Within r2SCAN meta-GGA, Zr2Ga2Al [Fdd2, #43] is found to have an ε2 at 3 eV excluding the intraband (Drude) term of 14 and an ε2 at 5 eV excluding the intraband (Drude) term of 13.

Within r²SCAN+U, NaLi2PuCl6 [R3, #146] is found to have a V/N of 23.7 Å³/atom.

BaCu3P3 [Pm-3n, #223] was studied in r2SCAN meta-GGA, where its mean atoms-in-molecules (AIM) charge on Ba equals 1.43 e, its mean atoms-in-molecules (AIM) charge on Cu equals 0.16 e and its mean atoms-in-molecules (AIM) charge on P equals -0.64 e.

Within HSE06 hybrid DFT, interstitial F in Na5Hf2F13 [C2/m] (remark: further charges may be stable) is found to have a donor level (+/0) above Ev of 0.91 eV, a donor level (+/0) below Ec of 8.11 eV, an acceptor level (0/-) above Ev of 1.76 eV and an acceptor level (0/-) below Ec of 7.26 eV.

Ca2Au3Ga4Ge [P-4m2, #115] was studied in r2SCAN meta-GGA, where its number of 4s electrons per germanium atom in filled states equals 1.4, its band center ε_4s − EF of occupied Ge states equals -8.47 eV, its number of 4p electrons per germanium atom in filled states equals 2.9 and its band center ε_4p − EF of occupied Ge states equals -3.81 eV.

Within r2SCAN meta-GGA, YbRh3C [Pm-3m, #221] is found to have an electronic DOS at the Fermi energy of 1.44 per eV per atom.

Ba2CoPtN [P4/mmm] was studied in r2SCAN meta-GGA, where its optical dielectric constant (real part, 633 nm) equals 8.1 and its imaginary relative permittivity (2nk) at 633 nm equals 16.

Zn2SnO4 (101) [spinel (111)]/cubic HfO2 (111) was studied in r²SCAN+rVV10, where its d_min (film–substrate) equals 1.85 Å.

La4Ga2Al [R-3m] was studied in DFT (PBEsol), where its minimum optical phonon frequency ω_min at the Γ point (imaginary modes negative) equals 51.12 cm⁻¹.

Within r2SCAN meta-GGA, Na2BeSiO4 [Pca21, #29] is found to have a ρ of 2.93 g/cm³, an energy above the convex hull of competing phases of 8 meV per atom and a crystal binding energy relative to isolated atoms of 5.42 eV/atom.

Ba2Pd6SiAs [R-3m, #166] was studied in HSE06 hybrid DFT (remark: without LO-TO splitting), where its highest optical phonon frequency at Γ equals 413 cm⁻¹.

In the lab, Ni on Ga2O3 shows a Schottky barrier for electrons of 1.13 eV (film, XPS). the Ni (111)/corundum-structured Ga2O3 (0001) interface was studied in r²SCAN+rVV10 with HSE06 band edges, where its n-type SBH equals 2.01 eV.

PbInGaF6 [P312, #149] was studied in r2SCAN meta-GGA, where its EFG tensor eigenvalue Vzz for Ga equals 0.88 ×10²¹ V/m², its asymmetry parameter of the electric field gradient at Ga equals 0.00, its modulus of the gallium nuclear quadrupole coupling e²Qq/h equals 3.64 MHz, its frequency of the uppermost Ga NQR line equals 1.82 MHz, its EFG tensor eigenvalue Vzz for F equals 8.12 ×10²¹ V/m² and its asymmetry parameter of the electric field gradient at F equals 0.51.

Within r2SCAN meta-GGA, Y2WO6 [P42/mnm, #136] (at 300 K) is found to have a median mean free path Λ of thermal energy carriers of 22 nm, a median velocity of the phonons responsible for heat conduction of 3.0 km/s and a median phonon scattering time for heat-carrying modes of 5.4 ps.

Cs3MnZr7Cl20 [R-3c, #167] was studied in r²SCAN+rVV10, where its ratio of bulk modulus to shear modulus equals 1.60, its longitudinal sound velocity equals 3.32 km/s, its transverse acoustic velocity equals 1.94 km/s, its mean sound velocity vm equals 2.15 km/s, its Debye temperature equals 214 K and its minimal lattice thermal conductivity (k_min) equals 0.45 W m-1 K-1.

Co2Rh3Ir4 [C2/m, #12] was studied in r2SCAN meta-GGA, where its computed energy gap equals 0.00 eV.